1. Al4 Ba2 Ga3 Ge1 [P-4m2]: r²SCAN unit cell volume (10 atoms) 227.6 Å³
2. Ba6 Cd1 In3 Zn2 [Immm]: r²SCAN unit cell volume (24 atoms) 893.1 Å³
3. Ag1 Ti1 [Pm-3m]: PBE unit cell volume 35.37 Å³, number of atoms in the cell 2, volume per atom 17.69 Å³
4. Ge2 Mn1 Ni1 Sr1 [I-4m2]: MACE-MPA-0 (machine-learned potential) unit cell volume 187.0 Å³, number of formula units Z 2
5. Cl1 Ni2 P1 [P-4m2]: LDA unit cell volume 57.88 Å³, number of formula units Z 1, volume per atom 14.47 Å³
6. MoB2 [Pmmn]: r2SCAN+SOC unit cell volume 57.09 Å³, number of formula units Z 2
7. TaMoRu4Pt2 [I4/mmm]: optPBE-vdW unit cell volume 239.2 Å³, number of formula units Z 2
8. Cd1 H1 Pd1 [P4/mmm]: r²SCAN unit cell volume (Z = 1) 38.55 Å³
9. Cs2Sn2O3 [R-3m]: MACE-MPA-0 (machine-learned potential) unit cell volume (hexagonal axes, Z = 3) 610.5 Å³, volume per atom 29.07 Å³
10. Al5 La3 S12 [Ia-3d]: r²SCAN unit cell volume 3499 Å³, number of formula units Z 8
11. hcp Al [P6_3/mmc]: r²SCAN unit cell volume 32.02 Å³, number of atoms in the cell 2
12. K1 Na1 S1 [P4/nmm]: mBEEF unit cell volume (Z = 2) 167.4 Å³, volume per atom 27.90 Å³
13. wurtzite MgO [P63mc]: PBE unit cell volume (4 atoms) 48.56 Å³, volume per atom 12.14 Å³
14. Ca1 Zn1 [Pm-3m]: r²SCAN unit cell volume 48.80 Å³, number of atoms in the cell 2, volume per atom 24.40 Å³
15. Cd2 Se1 Te1 [R-3m]: SevenNet-l3i5 (machine-learned potential) unit cell volume (hexagonal axes) 313.9 Å³, number of formula units Z 3
16. alpha-quartz GeO2 [P3221]: LDA unit cell volume 111.5 Å³, number of formula units Z 3
17. Al2 Hf1 O6 Pb1 [P4/mmm]: RPBE unit cell volume 106.4 Å³, number of atoms in the cell 10
18. Si1 Zr2 [P-62m]: PBEsol unit cell volume 173.4 Å³, number of formula units Z 3
19. ordered ZnSe0.625Te0.375 [P3m1]: PBEsol unit cell volume (16 atoms) 390.6 Å³
20. P3 Sc4 Se1 [Pm-3m]: SevenNet-l3i5 (machine-learned potential) unit cell volume 153.5 Å³, number of atoms in the cell 8
21. Cl1 Nd1 O4 Y2 [P4/mmm]: BEEF-vdW unit cell volume 144.6 Å³, number of formula units Z 1, volume per atom 18.08 Å³
22. S7 Sn3 Te1 Zr1 [Pm]: rev-vdW-DF2 unit cell volume 292.1 Å³, number of atoms in the cell 12
23. Ba5 Mo1 O15 Ti4 [Cmmm]: r2SCAN+U unit cell volume 646.5 Å³, number of formula units Z 2
24. ordered Sn0.25Si0.75O2 [R3m]: PBEsol unit cell volume (hexagonal axes, 36 atoms) 702.0 Å³